r²SCAN with spin–orbit coupling predicts that Ac2O2Te (I4/mmm) has a valence-band spin splitting Δv of 0.00 meV, a coefficient α of the SOC-induced valence-band spin splitting of 0.00 eV Å, a conduction band spin-splitting energy of 0.00 meV and a spin-splitting coefficient αCB of 0.00 eV Å. r²SCAN with spin–orbit coupling predicts that BaH6Mg2 (P4/mmm, No. 123) has a valence-band spin splitting Δv of 0.00 meV, a coefficient α of the SOC-induced valence-band spin splitting of 0.00 eV Å, a conduction band spin-splitting energy of 0.00 meV and a spin-splitting coefficient αCB of 0.00 eV Å. r²SCAN with spin–orbit coupling predicts that KO6ScSe2 (Pnma, No. 62) has a valence-band spin splitting Δv of 0.00 meV, a coefficient α of the SOC-induced valence-band spin splitting of 0.00 eV Å, a conduction band spin-splitting energy of 0.00 meV and a spin-splitting coefficient αCB of 0.00 eV Å. r²SCAN with spin–orbit coupling gives BeI2O6 (C2/c, No. 15) a valence-band spin splitting Δv of 0.00 meV, a coefficient α of the SOC-induced valence-band spin splitting of 0.00 eV Å, a conduction band spin-splitting energy of 0.00 meV and a spin-splitting coefficient αCB of 0.00 eV Å.